First-principles data

Ti8Pt5Be11 (Pmm2)
functional: r²SCAN
remark: the magnetic order is undecided
maximum local moment m_max: 0.59 μ_B
net magnetization: 0.00 T
abs(P(EF)): 0.00 %
ferromagnetic stabilization energy relative to the lowest competing magnetic order: -1.6 meV per magnetic atom